First-principles data

r²SCAN run on SrIrAl2 (space group R-3m) finished: average volume per atom = 22.6 A^3/atom
HSE06 run on Pa(PO4)F2 (space group Pmmn) finished: calculated bandgap in the monolayer limit = 5.31 eV